Computed values

At the HSE06, with r²SCAN's spin-orbit correction level, HgSSeZn [R3m] shows a theoretical energy gap of the cell's light-absorbing material of 1.20 eV.